First-principles data

CuAl3P2Se2 (space group P-4m2) by HSE06 with spin-orbit coupling where it matters, at 300 K -> density-of-states mass of the electrons in HSE06 0.97 mₑ